Crystal  Space group  Method  Result
In2CuAgTe4  I-42m  PET-OMat-S (machine-learned potential)  unit cell volume (Z = 2) 528.4 Å³
MgB2C2  Pbcn  PBEsol  unit cell volume (20 atoms) 189.0 Å³
ErSi  Cmcm  LDA  unit cell volume 158.2 Å³; number of atoms in the cell 8; volume per atom 19.77 Å³
SrZnSbBr  R-3m  r2SCAN+rVV10  unit cell volume (hexagonal axes, Z = 6) 723.4 Å³
PdCo4Fe5  P4/mmm  r2SCAN  unit cell volume 119.4 Å³; number of formula units Z 1
orthorhombic CuGeO3  Pmma  PBEsol  unit cell volume (10 atoms) 122.9 Å³; volume per atom 12.29 Å³
In2SbP  P-4m2  r2SCAN+D3(BJ)  unit cell volume (4 atoms) 119.1 Å³; volume per atom 29.77 Å³
CsCuCl2  Cmcm  PET-OMAD-S (machine-learned potential)  unit cell volume 409.1 Å³; number of atoms in the cell 16